[Boltzmann equation in the hybrid HSE06, with Zn's mass set to 112.4] Zn4SeS3 (R3m), temperature: 300, mass of: Zn, mass: 112.4: mean lattice thermal conductivity at 300 K by the Boltzmann equation in HSE06, with one element's mass changed = 20.27 W/(m K), lattice thermal conductivity in its best direction at 300 K by the Boltzmann equation in HSE06, with one element's mass changed = 20.91 W/(m K), lattice thermal conductivity in its worst direction at 300 K by the Boltzmann equation in HSE06, with one element's mass changed = 18.98 W/(m K), ratio of the best direction's lattice thermal conductivity to the worst's at 300 K by the Boltzmann equation in HSE06, with one element's mass changed = 1.10, mean lattice thermal conductivity with one isotope of each element at 300 K by the Boltzmann equation in HSE06, with one element's mass changed = 21.58 W/(m K), mean width of the phonons, as a share of their frequency, at 300 K by the Boltzmann equation in HSE06, with one element's mass changed = 1.10 %
[HSE06] CsReF6 (R-3): electronic permittivity = 2.20, refractive index = 1.48, birefringence = 0.023, reflectance below the gap = 0.038, electronic polarisability = 9.77 Å³ per formula unit
[r2SCAN] Cu3Ga2Y (Cmmm): width of hyperbolic range = 0.00 eV, mean interband ε2 from 800 to 2500 nm = 22
[r2SCAN] Cu4RhSc (F-43m): interband ε2 (0.5 eV) = 82, interband ε2 (0.75 eV) = 34, interband ε2 (1 eV) = 29, interband ε2 (1.25 eV) = 41, interband ε2 (1.5 eV) = 48, interband ε2 (2 eV) = 21
[r2SCAN and r2SCAN+rVV10] ordered Ba3As0.5P1.5 (R3) (remark: signs depend on the cell's orientation): ions' part of the Pockels coefficient (r13) = 0.75 pm/V, ions' part of the Pockels coefficient (r33) = 0.28 pm/V, ions' part of the Pockels coefficient (r51) = 0.19 pm/V, ions' part of the Pockels coefficient (r22) = 0.05 pm/V, ions' part of the Pockels coefficient (r41) = -0.06 pm/V, ions' part of the Pockels coefficient (r11) = -0.07 pm/V
[r2SCAN+rVV10] α-Al(111)/orthorhombic AlGaN2(110) [wurtzite (10-10)], fit 2 (remark: this method failed a lab check: work of separation): work of separation = 1.85 J/m²
[LDA] InMgY2 (Fm-3m): lowest optical phonon at the zone centre (negative if imaginary) = 130.9 cm⁻¹
[r2SCAN+U+rVV10] Br8Cs3K3Mn (R-3m): hole mass (in the ab plane) = 18 m_e
[r2SCAN+rVV10] H3O5Re (P-1): electron density of states mass = 6.0 m_e, effective density of conduction states at 300 K = 3.7e+20 per cm³, distance to the next conduction band = 0.04 eV, hole mass = 6.4 m_e, hole density of states mass = 9.0 m_e, effective density of valence states at 300 K = 6.7e+20 per cm³
[r2SCAN+rVV10 shifted to the HSE06 gap] Bi2OSe2 (Cmc21): calculated onset above band gap = 0.31 eV, onset of direct absorption at 10 per μm = 2.30 eV, direct absorption at 589 nm = 3.7 per μm, efficiency of an ideal solar cell 0.5 μm thick by direct absorption = 20.2 %
[PBEsol+DMFT] RuW2 (P4/mmm), fixed Ta2Ru cell: largest lasting moment of a d shell in the paramagnet = 0.284 μB, largest instantaneous moment of a d shell = 1.576 μB, mass enhancement of the quasiparticles = 1.169
[optB86b-vdW] GaNiO3 (P63/mmc): volume = 10.0 Å³ per atom
[r2SCAN+U] Fr2CoF5 (Pmmm): sizes of spin moments (with spin-orbit coupling, Co) = 3.11 μB
[PET-MAD-S 1.6 (machine-learned potential)] PdTiZn2(1 1 0) slab (F-43m), slab thickness = 4.3 Å: surface energy = 1.51 J/m²
[HSE06] Rb3YU2Te6 (C2/m): hole density of states mass = 7.6 m_e, effective density of valence states at 300 K = 5.2e+20 per cm³
[r2SCAN] BNaO5U (Pbcm): mean Bader basin volume (Na) = 9.3 Å³, mean Bader basin volume (U) = 14.2 Å³, mean Bader basin volume (B) = 1.5 Å³, mean Bader basin volume (O) = 16.3 Å³